{"compound": "monoclinic zirconia", "system": "substitutional magnesium impurity at the zirconium site next to a substitutional strontium impurity at the zirconium site", "method": "r²SCAN", "remark": "the host may rearrange around Mg_Zr–Sr_Zr(0); the host may rearrange around Sr_Zr(0)", "binding energy (positive if they attract) (Mg_Zr(0) + Sr_Zr(0) → Mg_Zr–Sr_Zr(0)) [eV]": 0.95}
{"compound": "LuRu2BP", "space_group": "Cmcm", "method": "PBEsol", "remark": "without LO-TO splitting", "top optical phonon [cm⁻¹]": 889}
{"compound": "zirconium titanium nickel silicide ZrTiNi4Si4", "space_group": "Cmmm", "method": "r²SCAN", "volume [Å³ per atom]": 13.2}
{"compound": "intermetallic Zr2MoCu", "space_group": "Fm-3m", "method": "r²SCAN", "unscreened plasma energy of free electrons [eV]": 4.70, "lowest plasmon [eV]": 13.00, "plasmonic quality −ε1/ε2 at 633 nm": 0.40, "sunlight absorbed by an opaque piece [%]": 37, "daylight through a 10 nm film [%]": 24, "mean interband ε2 from 800 to 2500 nm": 53}